{"formula": "Ca2Ru3RhSi4", "sg": "P-4m2", "xc": "r2SCAN meta-GGA", "ratio of absorption cross-section to particle volume for a small sphere suspended in water at wavelengths of 400 to 700 nm [μm²/μm³]": 18, "ratio of absorption cross-section to particle volume for a small sphere suspended in water at wavelengths of 700 to 1350 nm [μm²/μm³]": 6.0}
{"formula": "Ti5ZnSb3", "sg": "P63/mcm", "xc": "r2SCAN meta-GGA", "ratio of absorption cross-section to particle volume for a small sphere suspended in water at wavelengths of 400 to 700 nm [μm²/μm³]": 17, "ratio of absorption cross-section to particle volume for a small sphere suspended in water at wavelengths of 700 to 1350 nm [μm²/μm³]": 5.3}
{"formula": "Y2MgInN", "sg": "P4/mmm", "xc": "r2SCAN meta-GGA", "ratio of absorption cross-section to particle volume for a small sphere suspended in water at wavelengths of 400 to 700 nm [μm²/μm³]": 13, "ratio of absorption cross-section to particle volume for a small sphere suspended in water at wavelengths of 700 to 1350 nm [μm²/μm³]": 5.7}
{"formula": "hexagonal PdZr3Sc3Te2", "sg": "P-62m", "xc": "r2SCAN meta-GGA", "ratio of absorption cross-section to particle volume for a small sphere suspended in water at wavelengths of 400 to 700 nm [μm²/μm³]": 18, "ratio of absorption cross-section to particle volume for a small sphere suspended in water at wavelengths of 700 to 1350 nm [μm²/μm³]": 5.6}
{"formula": "cubic Cr3Ta3C", "sg": "Fd-3m", "xc": "r2SCAN meta-GGA", "ratio of absorption cross-section to particle volume for a small sphere suspended in water at wavelengths of 400 to 700 nm [μm²/μm³]": 10, "ratio of absorption cross-section to particle volume for a small sphere suspended in water at wavelengths of 700 to 1350 nm [μm²/μm³]": 3.2}
{"formula": "fluorite-type Ga2Au", "xc": "r2SCAN meta-GGA", "ratio of absorption cross-section to particle volume for a small sphere suspended in water at wavelengths of 400 to 700 nm [μm²/μm³]": 9.3, "ratio of absorption cross-section to particle volume for a small sphere suspended in water at wavelengths of 700 to 1350 nm [μm²/μm³]": 4.1}
{"formula": "hexagonal Ni4CaBaSi2", "sg": "P-6m2", "xc": "r2SCAN meta-GGA", "ratio of absorption cross-section to particle volume for a small sphere suspended in water at wavelengths of 400 to 700 nm [μm²/μm³]": 26, "ratio of absorption cross-section to particle volume for a small sphere suspended in water at wavelengths of 700 to 1350 nm [μm²/μm³]": 6.1}
{"formula": "monoclinic LaAsSe", "sg": "P21/m", "xc": "r2SCAN+rVV10", "ratio of absorption cross-section to particle volume for a small sphere suspended in water at wavelengths of 400 to 700 nm [μm²/μm³]": 8.4, "ratio of absorption cross-section to particle volume for a small sphere suspended in water at wavelengths of 700 to 1350 nm [μm²/μm³]": 3.0}
{"formula": "tetragonal Zn4CuCa5", "sg": "P4/mmm", "xc": "r2SCAN meta-GGA", "ratio of absorption cross-section to particle volume for a small sphere suspended in water at wavelengths of 400 to 700 nm [μm²/μm³]": 35, "ratio of absorption cross-section to particle volume for a small sphere suspended in water at wavelengths of 700 to 1350 nm [μm²/μm³]": 5.4}
{"formula": "monoclinic Cu6La", "sg": "P21/c", "xc": "r2SCAN meta-GGA", "ratio of absorption cross-section to particle volume for a small sphere suspended in water at wavelengths of 400 to 700 nm [μm²/μm³]": 19, "ratio of absorption cross-section to particle volume for a small sphere suspended in water at wavelengths of 700 to 1350 nm [μm²/μm³]": 4.4}
{"formula": "tetragonal Ag4RhMg5", "sg": "P4/mmm", "xc": "r2SCAN meta-GGA", "ratio of absorption cross-section to particle volume for a small sphere suspended in water at wavelengths of 400 to 700 nm [μm²/μm³]": 19, "ratio of absorption cross-section to particle volume for a small sphere suspended in water at wavelengths of 700 to 1350 nm [μm²/μm³]": 2.8}
{"formula": "tetragonal Rh2ScSr", "sg": "P4/mmm", "xc": "r2SCAN meta-GGA", "ratio of absorption cross-section to particle volume for a small sphere suspended in water at wavelengths of 400 to 700 nm [μm²/μm³]": 23, "ratio of absorption cross-section to particle volume for a small sphere suspended in water at wavelengths of 700 to 1350 nm [μm²/μm³]": 6.8}
{"formula": "tetragonal RhTiHf", "sg": "I4mm", "xc": "r2SCAN meta-GGA", "ratio of absorption cross-section to particle volume for a small sphere suspended in water at wavelengths of 400 to 700 nm [μm²/μm³]": 13, "ratio of absorption cross-section to particle volume for a small sphere suspended in water at wavelengths of 700 to 1350 nm [μm²/μm³]": 4.5}
{"formula": "Eu2AgSi3", "sg": "Fddd", "xc": "r2SCAN meta-GGA", "ratio of absorption cross-section to particle volume for a small sphere suspended in water at wavelengths of 400 to 700 nm [μm²/μm³]": 12, "ratio of absorption cross-section to particle volume for a small sphere suspended in water at wavelengths of 700 to 1350 nm [μm²/μm³]": 6.6}
{"formula": "Mg4Cu5Zn", "sg": "P4/mmm", "xc": "r2SCAN meta-GGA", "ratio of absorption cross-section to particle volume for a small sphere suspended in water at wavelengths of 400 to 700 nm [μm²/μm³]": 14, "ratio of absorption cross-section to particle volume for a small sphere suspended in water at wavelengths of 700 to 1350 nm [μm²/μm³]": 3.0}
{"formula": "hexagonal Sn3Ir2RuMg3", "sg": "P-62m", "xc": "r2SCAN meta-GGA", "ratio of absorption cross-section to particle volume for a small sphere suspended in water at wavelengths of 400 to 700 nm [μm²/μm³]": 21, "ratio of absorption cross-section to particle volume for a small sphere suspended in water at wavelengths of 700 to 1350 nm [μm²/μm³]": 5.5}
{"formula": "Sr2RuZnN", "sg": "P4/mmm", "xc": "r2SCAN meta-GGA", "ratio of absorption cross-section to particle volume for a small sphere suspended in water at wavelengths of 400 to 700 nm [μm²/μm³]": 31, "ratio of absorption cross-section to particle volume for a small sphere suspended in water at wavelengths of 700 to 1350 nm [μm²/μm³]": 5.9}
{"formula": "tetragonal AlPt4Ca2Si3", "sg": "P-4m2", "xc": "r2SCAN meta-GGA", "ratio of absorption cross-section to particle volume for a small sphere suspended in water at wavelengths of 400 to 700 nm [μm²/μm³]": 28, "ratio of absorption cross-section to particle volume for a small sphere suspended in water at wavelengths of 700 to 1350 nm [μm²/μm³]": 5.2}
{"formula": "cubic In2Rh6N", "sg": "Fm-3m", "xc": "r2SCAN meta-GGA", "ratio of absorption cross-section to particle volume for a small sphere suspended in water at wavelengths of 400 to 700 nm [μm²/μm³]": 15, "ratio of absorption cross-section to particle volume for a small sphere suspended in water at wavelengths of 700 to 1350 nm [μm²/μm³]": 3.1}
{"formula": "orthorhombic NiLaCa", "sg": "Cmcm", "xc": "r2SCAN meta-GGA", "ratio of absorption cross-section to particle volume for a small sphere suspended in water at wavelengths of 400 to 700 nm [μm²/μm³]": 25, "ratio of absorption cross-section to particle volume for a small sphere suspended in water at wavelengths of 700 to 1350 nm [μm²/μm³]": 6.8}
{"formula": "monoclinic InAu4Hf", "sg": "C2/m", "xc": "r2SCAN meta-GGA", "ratio of absorption cross-section to particle volume for a small sphere suspended in water at wavelengths of 400 to 700 nm [μm²/μm³]": 13, "ratio of absorption cross-section to particle volume for a small sphere suspended in water at wavelengths of 700 to 1350 nm [μm²/μm³]": 3.7}
{"formula": "orthorhombic ZnPdSr", "sg": "Pnma", "xc": "r2SCAN meta-GGA", "ratio of absorption cross-section to particle volume for a small sphere suspended in water at wavelengths of 400 to 700 nm [μm²/μm³]": 26, "ratio of absorption cross-section to particle volume for a small sphere suspended in water at wavelengths of 700 to 1350 nm [μm²/μm³]": 6.6}
{"formula": "hexagonal Al13Au9Y4", "sg": "P-6m2", "xc": "r2SCAN meta-GGA", "ratio of absorption cross-section to particle volume for a small sphere suspended in water at wavelengths of 400 to 700 nm [μm²/μm³]": 16, "ratio of absorption cross-section to particle volume for a small sphere suspended in water at wavelengths of 700 to 1350 nm [μm²/μm³]": 5.3}
{"formula": "tetragonal Sn4TaTi", "sg": "I4/mcm", "xc": "r2SCAN meta-GGA", "ratio of absorption cross-section to particle volume for a small sphere suspended in water at wavelengths of 400 to 700 nm [μm²/μm³]": 13, "ratio of absorption cross-section to particle volume for a small sphere suspended in water at wavelengths of 700 to 1350 nm [μm²/μm³]": 5.4}
{"formula": "tetragonal Ag3RhLa4", "sg": "P4/mmm", "xc": "r2SCAN meta-GGA", "ratio of absorption cross-section to particle volume for a small sphere suspended in water at wavelengths of 400 to 700 nm [μm²/μm³]": 21, "ratio of absorption cross-section to particle volume for a small sphere suspended in water at wavelengths of 700 to 1350 nm [μm²/μm³]": 8.5}
{"formula": "tetragonal SnPd2LaP", "sg": "P4/nmm", "xc": "r2SCAN meta-GGA", "ratio of absorption cross-section to particle volume for a small sphere suspended in water at wavelengths of 400 to 700 nm [μm²/μm³]": 17, "ratio of absorption cross-section to particle volume for a small sphere suspended in water at wavelengths of 700 to 1350 nm [μm²/μm³]": 8.1}
{"formula": "Ca4Pd2Ag5", "sg": "P2/m", "xc": "r2SCAN meta-GGA", "ratio of absorption cross-section to particle volume for a small sphere suspended in water at wavelengths of 400 to 700 nm [μm²/μm³]": 31, "ratio of absorption cross-section to particle volume for a small sphere suspended in water at wavelengths of 700 to 1350 nm [μm²/μm³]": 7.8}
{"formula": "orthorhombic SnIr5Sc6", "sg": "Immm", "xc": "r2SCAN meta-GGA", "ratio of absorption cross-section to particle volume for a small sphere suspended in water at wavelengths of 400 to 700 nm [μm²/μm³]": 21, "ratio of absorption cross-section to particle volume for a small sphere suspended in water at wavelengths of 700 to 1350 nm [μm²/μm³]": 4.7}
{"formula": "monoclinic Ti3NS3", "sg": "P21/m", "xc": "r2SCAN meta-GGA", "ratio of absorption cross-section to particle volume for a small sphere suspended in water at wavelengths of 400 to 700 nm [μm²/μm³]": 19, "ratio of absorption cross-section to particle volume for a small sphere suspended in water at wavelengths of 700 to 1350 nm [μm²/μm³]": 5.7}
{"formula": "Sc5HfAl4", "sg": "P4/mmm", "xc": "r2SCAN meta-GGA", "ratio of absorption cross-section to particle volume for a small sphere suspended in water at wavelengths of 400 to 700 nm [μm²/μm³]": 14, "ratio of absorption cross-section to particle volume for a small sphere suspended in water at wavelengths of 700 to 1350 nm [μm²/μm³]": 4.3}
{"formula": "cubic InTi3O", "sg": "Pm-3m", "xc": "r2SCAN meta-GGA", "ratio of absorption cross-section to particle volume for a small sphere suspended in water at wavelengths of 400 to 700 nm [μm²/μm³]": 15, "ratio of absorption cross-section to particle volume for a small sphere suspended in water at wavelengths of 700 to 1350 nm [μm²/μm³]": 5.3}
{"formula": "rhombohedral Y2TeS", "sg": "R3m", "xc": "r2SCAN+rVV10", "ratio of absorption cross-section to particle volume for a small sphere suspended in water at wavelengths of 400 to 700 nm [μm²/μm³]": 23, "ratio of absorption cross-section to particle volume for a small sphere suspended in water at wavelengths of 700 to 1350 nm [μm²/μm³]": 7.4}